Calculated properties

Compound & Space group & System & Method & Remark & Dissociation barrier of adsorbed H2S (r2SCAN) [eV] & Energy of the H2S dissociation transition state with the r2SCAN functional [eV] \\
\hline
GdPd3 & Pm-3m & (111)-oriented surface & r²SCAN & on (111), S next to Gd, H to Gd and Pd & 0.13 & -0.629 \\